According to DFT-HSE06, Ni6VTa (space group Cmmm) has a volume of the unit cell (16 atoms) of 182.1 Å³. At the HSE06+D3 level, Ag2TeBr6 (space group R-3) shows a volume of the unit cell (hexagonal axes, 27 atoms) of 819.8 Å³ and a volume per atom of 30.36 Å³. At the DFT-PBEsol level, Pt2Si (space group I4/mmm) shows a volume of the unit cell of 91.80 Å³ and a number of formula units Z of 2. According to DFT-r2SCAN, Al2RuCa (space group Cmcm) has a volume of the unit cell (Z = 4) of 319.2 Å³.